Computed values

Calculations on WNb in P21/m with DFT (PBEsol) yield a cell volume of 65.74 Å³ and a number of formula units Z of 2.